With r²SCAN, we obtain for MnCr7 (R-3m) an energy above hull of 18 meV/atom, a cohesive energy of 3.44 eV/atom, a states at Fermi level of 0.31 per eV per atom, an unenhanced Sommerfeld coefficient of 5.84 mJ/(mol K²) and a density of 6.59 g/cm³. With r²SCAN, we obtain for GaCu2Sc2 (Immm) an energy above hull of 42 meV/atom, a cohesive energy of 4.14 eV/atom, a states at Fermi level of 0.69 per eV per atom, an unenhanced Sommerfeld coefficient of 8.15 mJ/(mol K²) and a density of 5.66 g/cm³. With r²SCAN, we obtain for LiRh2Si (Fm-3m) an energy above hull of 0.0 meV/atom, a cohesive energy of 5.16 eV/atom, a states at Fermi level of 0.23 per eV per atom, an unenhanced Sommerfeld coefficient of 2.16 mJ/(mol K²) and a density of 8.45 g/cm³. With r2SCAN+rVV10, we obtain for Sr2CaSnO (P4/mmm) an energy above hull of 23 meV/atom, a cohesive energy of 4.24 eV/atom, a states at Fermi level of 0.007 per eV per atom, an unenhanced Sommerfeld coefficient of 0.075 mJ/(mol K²), a density of 4.59 g/cm³ and a formation energy with spin-orbit coupling of -1.756 eV/atom. Calculations on PtHgO2 (R-3m) with r²SCAN yield an energy above hull of 124 meV/atom, a cohesive energy of 3.37 eV/atom, a states at Fermi level of 0.35 per eV per atom, an unenhanced Sommerfeld coefficient of 3.28 mJ/(mol K²), a density of 10.82 g/cm³ and a formation energy with spin-orbit coupling of -0.420 eV/atom. Calculations on ScRuSi2 (Pnma) with r²SCAN yield an energy above hull of 62 meV/atom, a cohesive energy of 5.70 eV/atom, a states at Fermi level of 0.51 per eV per atom, an unenhanced Sommerfeld coefficient of 4.84 mJ/(mol K²) and a density of 5.44 g/cm³. With r²SCAN, we obtain for Ag3Y (Pmmn) an energy above hull of 12 meV/atom, a cohesive energy of 3.43 eV/atom, a states at Fermi level of 0.41 per eV per atom, an unenhanced Sommerfeld coefficient of 3.84 mJ/(mol K²) and a density of 8.53 g/cm³. Calculations on Ti5Si4 (Pnma) with r²SCAN yield an energy above hull of 0.0 meV/atom, a cohesive energy of 5.49 eV/atom, a states at Fermi level of 0.52 per eV per atom, an unenhanced Sommerfeld coefficient of 11.07 mJ/(mol K²) and a density of 4.30 g/cm³. In the lab, Ti5Si4 (tetragonal, P41212) shows a density of 4.25 g/cm³. With r²SCAN, we obtain for AgSc2Y (Pnma) an energy above hull of 61 meV/atom, a cohesive energy of 3.86 eV/atom, a states at Fermi level of 0.78 per eV per atom, an unenhanced Sommerfeld coefficient of 7.32 mJ/(mol K²) and a density of 4.83 g/cm³. Calculations on ZrRb3Sb2Te6 (C2/m) with r2SCAN+rVV10 yield an energy above hull of 46 meV/atom, a cohesive energy of 3.21 eV/atom, a states at Fermi level of 0.23 per eV per atom, an unenhanced Sommerfeld coefficient of 6.6 mJ/(mol K²), a density of 5.22 g/cm³ and a formation energy with spin-orbit coupling of -0.777 eV/atom. Calculations on Sn5Pt3Ba2 (Ibam) with r²SCAN yield an energy above hull of 9 meV/atom, a cohesive energy of 4.53 eV/atom, a states at Fermi level of 0.37 per eV per atom, an unenhanced Sommerfeld coefficient of 8.6 mJ/(mol K²), a density of 9.48 g/cm³ and a formation energy with spin-orbit coupling of -0.772 eV/atom. With r²SCAN, we obtain for Ti4SbPN2 (P-6m2) an energy above hull of 137 meV/atom, a cohesive energy of 5.62 eV/atom, a states at Fermi level of 0.64 per eV per atom, an unenhanced Sommerfeld coefficient of 12.16 mJ/(mol K²), a density of 5.81 g/cm³ and a formation energy with spin-orbit coupling of -1.341 eV/atom. Calculations on Ga2Ag2MgCa (P-3m1) with r²SCAN yield an energy above hull of 68 meV/atom, a cohesive energy of 2.85 eV/atom, a states at Fermi level of 0.37 per eV per atom, an unenhanced Sommerfeld coefficient of 5.16 mJ/(mol K²) and a density of 5.66 g/cm³. Calculations on RuCaSb2 (P4/nmm) with r²SCAN yield an energy above hull of 73 meV/atom, a cohesive energy of 3.96 eV/atom, a states at Fermi level of 0.43 per eV per atom, an unenhanced Sommerfeld coefficient of 4.04 mJ/(mol K²), a density of 6.55 g/cm³ and a formation energy with spin-orbit coupling of -0.590 eV/atom. With r2SCAN+rVV10, we obtain for Y2SbBr2 (P-3m1) an energy above hull of 8 meV/atom, a cohesive energy of 4.61 eV/atom, a states at Fermi level of 0.30 per eV per atom, an unenhanced Sommerfeld coefficient of 3.50 mJ/(mol K²), a density of 5.01 g/cm³ and a formation energy with spin-orbit coupling of -1.717 eV/atom. With r²SCAN, we obtain for Au4Ag2Pt (C2/m) an energy above hull of 78 meV/atom, a cohesive energy of 3.57 eV/atom, a states at Fermi level of 0.30 per eV per atom, an unenhanced Sommerfeld coefficient of 4.90 mJ/(mol K²), a density of 16.11 g/cm³ and a formation energy with spin-orbit coupling of 0.021 eV/atom.